First-principles data

Within HSE06 hybrid DFT, Cu2MgGeTe4 [I-42m] is found to have a calculated bandgap of 0.86 eV. LiYPaSe4 [Imma] was studied in HSE06 hybrid DFT, where its calculated bandgap equals 1.98 eV. Zr2TiPtS8 [P2/m] (ε_[010] = +2.4%, uniaxial) was studied in r2SCAN+D3(BJ), where its calculated bandgap equals 0.48 eV. Within DFT-LDA, HfTa2C [Cmmm] (+3% strain along [100], no Poisson relaxation) is found to have a calculated bandgap of 0.00 eV. Hf5Cd4Al [P4/mmm] was studied in HSE06 hybrid DFT, where its calculated bandgap equals 0.00 eV. Within HSE06 hybrid DFT, BaS [R3m] is found to have a calculated bandgap of 3.17 eV. When BaS (rock salt, Fm-3m) is measured, the band gap is 3.8 eV. Within HSE06 hybrid DFT, TmY2N3 [P-3m1] (remark: 4f levels left out) is found to have a calculated bandgap of 1.06 eV. CsYZnS3 [Cmcm] was studied in HSE06 hybrid DFT, where its calculated bandgap equals 3.64 eV. Within HSE06 hybrid DFT, C7H6FNO4 [C2/c] is found to have a calculated bandgap of 4.82 eV. Hf2Zr2C [P4/mmm] (1/1 superlattice) was studied in WC, where its calculated bandgap equals 0.00 eV. BaLaCd2Zn2 [P-3m1] (on the lattice of BaLaAu2Zn2) was studied in BLYP, where its calculated bandgap equals 0.00 eV. Y2In [P6_3/mmc] (ε_[1-100] = +2.4%, uniaxial) was studied in vdW-DF3-opt2, where its calculated bandgap equals 0.00 eV. Within CAM-B3LYP+SOC, KLaTi2O6 [C2/m] (ε_[010] = +2%, uniaxial) is found to have a calculated bandgap of 8.27 eV. Ga3AlPAs3 [Pmm2] (-0.75% uniaxial strain along [010]) was studied in DFT (PBEsol), where its calculated bandgap equals 0.94 eV. Within r2SCAN meta-GGA, Li2O (lithium oxide) [Fm-3m] (+1.6% equibiaxial strain in (110)) is found to have a calculated bandgap of 5.66 eV. In the lab, unstrained Li2O (Fm-3m) shows a band gap of 8.0 eV (single crystal). Within r2SCANh, Ca3Sn2O7 [Cmc2_1] is found to have a calculated bandgap of 4.43 eV. Within HSE06 hybrid DFT, ZnMo2O4 [P-1] is found to have a calculated bandgap of 1.06 eV. Within HISS, YPdP [P63/mmc] (+2% biaxial strain in the (0001) plane) is found to have a calculated bandgap of 0.00 eV. CsKH2S2 [Pm] (-2% equibiaxial strain in (100)) was studied in evGW@r2SCAN, where its calculated bandgap equals 6.43 eV. Within HSE06 hybrid DFT, Rb2LiFeAs2 [Ibam] is found to have a calculated bandgap of 1.54 eV. HfSSe [P3m1] was studied in rVV10, where its calculated bandgap equals 0.00 eV. Within HISS, TiRuSi [I4mm] is found to have a calculated bandgap of 0.00 eV. TaZrC2 [R3m] was studied in HSE06 hybrid DFT, where its calculated bandgap equals 0.00 eV. IrIn6 [P4/mmm] (+3% equibiaxial strain in (110)) was studied in HISS, where its calculated bandgap equals 0.00 eV.